Simulation summary

| Compound | Space group | Case | Theory | HSE06 adsorption energy of OH [eV] |
|---|---|---|---|---|
| ZnTiNb2O8 | C2/c | (010) surface, slab: large | the study of adsorption in HSE06 (starting from r2SCAN's structures) | 1.999 |